## BaMg₃Ge₂ (C2/m), (001) surface, Mg-terminated, with Ge beneath and, on the other side, Mg-terminated, with Ba beneath
r²SCAN results
mean surface energy: 0.83 J/m²
mean tensile surface stress averaged over directions: 0.8 N/m

## CaLaBiFeO₆ (Pc), (001) surface, terminated by a half layer of O, with O beneath and, on the other side, terminated by a half layer of O, with BiFe beneath
r²SCAN results
mean surface energy: 0.96 J/m²
mean tensile surface stress averaged over directions: 2.0 N/m

## YZr3N4 (Cmmm), (010) surface, ending in YZrN2 over Zr2N2 and, on the other side, ending in Zr2N2 over YZrN2
r²SCAN results
mean surface energy: 1.47 J/m²
mean tensile surface stress averaged over directions: 2.9 N/m

## PtSi₃P₂ (P1), (102) surface, Si-terminated, with 2 Si, Si and Si beneath and, on the other side, SiP₃-terminated, with P beneath
r²SCAN results
mean surface energy: 1.33 J/m²
mean tensile surface stress averaged over directions: 0.3 N/m